Ti2Cu3Si (space group P63/mmc), (10-10) surface, 4.2 Å film by DFT (PBEsol) => density of states within about 0.2 eV of the Fermi energy 1.062 states/eV per atom, spin polarisation near the Fermi level 17.05 %
Zn3Al (space group P-6m2) by HSE06 hybrid DFT => density of states within about 0.2 eV of the Fermi energy 0.307 states/eV per atom
tetragonal SrPtGe3 (space group I4mm, no. 107), +3.6% uniaxial strain along [001], other dimensions held by r2SCAN meta-GGA => density of states within about 0.2 eV of the Fermi energy 0.324 states/eV per atom, ΔE vs. the undeformed cell 10.66 meV/atom, uniaxial normal stress (compression negative) 4.513 GPa
cubic BaMoO3, -1% uniaxial strain along [111] by LAK => density of states within about 0.2 eV of the Fermi energy 0.417 states/eV per atom, ΔE vs. the undeformed cell 1.050 meV/atom, uniaxial normal stress (compression negative) -2.352 GPa
rhombohedral NiAlPSe (space group R3m, no. 160) by DFT (PBEsol) => density of states within about 0.2 eV of the Fermi energy 0.784 states/eV per atom, average Fermi velocity 4.021 10⁵ m/s, modulus of rigidity (Hill average) 16.91 GPa, E_Hill 47.69 GPa, C11 138.5 GPa, C12 75.64 GPa
hexagonal Sc2Se (space group P63mc, no. 186), on the lattice of Sc2S by MS-B86bl => density of states within about 0.2 eV of the Fermi energy 0.935 states/eV per atom
UCoP2 (space group I4/mmm) by DFT-LDA => density of states within about 0.2 eV of the Fermi energy 1.572 states/eV per atom, spin polarisation near the Fermi level 15.77 %, largest local magnetic moment (spin contribution) 0.480 μ_B
Co3PdMn4 (space group Im-3m), on the lattice of Co3NiMn4 by r2SCAN meta-GGA => density of states within about 0.2 eV of the Fermi energy 0.637 states/eV per atom, spin polarisation near the Fermi level 82.78 %, largest local magnetic moment (spin contribution) 3.329 μ_B